## Sn3GeTe4 [R3m]
r²SCAN results
Frohlich mass (hole): 0.086 m_e
Frohlich mass (electron): 0.22 m_e